Calculated properties

compound; symmetry; method; result
hexagonal zinc telluride; P6_3mc; DFT-PBE; "volume of the conventional unit cell 117.3 Å³; number of atoms in the cell 4; volume per atom 29.33 Å³"
C2 Pb1 Si1; P3m1; MACE-MPA-0 (machine-learned potential); volume of the conventional unit cell (Z = 1) 58.40 Å³
nickel germanide Ni5Ge3; C2/c; DFT (LDA); "volume of the conventional unit cell 371.1 Å³; number of formula units Z 4; volume per atom 11.60 Å³"
Na2MgCl4; Pbam; DFT-PBEsol; "volume of the conventional unit cell 306.6 Å³; number of formula units Z 2"
Br6 Cs2 Pb1 Se1; I4/m; r2SCAN+rVV10; "volume of the conventional unit cell (Z = 2) 755.6 Å³; volume per atom 37.78 Å³"
ordered Ge0.125Si0.875; P3m1; DFT-PBEsol; "volume of the conventional unit cell 162.3 Å³; number of atoms in the cell 8"
Br1 Cl2 I1; Cm; DFT (LDA); "volume of the conventional unit cell 242.9 Å³; number of formula units Z 2"
lead cadmium selenide Pb4CdSe5; I4/mmm; DFT-r2SCAN; "volume of the conventional unit cell (Z = 2) 568.4 Å³; volume per atom 28.42 Å³"